{"compound": "TaNb2S3Se3", "space_group": "Cm, monoclinic", "method": "PBEsol+DMFT", "electronic specific heat coefficient C_el/T [mJ/(mol K²)]": 20.925}